Computed values

## MgPt4ZnSb [P4/mmm]
DFT (PBEsol) results
lowest optical phonon at the zone centre (negative if imaginary): 72.42 cm⁻¹
resistivity from phonons at 300 K (in the basal plane): 6.787 μΩ cm
resistivity from phonons at 300 K (along c): 4.639 μΩ cm
electron-phonon coupling constant λ: 0.225
electrons' mean free path at 300 K: 22.30 nm

## MgSbSe2I [C2/m]
PET-OMat-S (machine-learned potential) results
lowest optical phonon at the zone centre (negative if imaginary): 34.69 cm⁻¹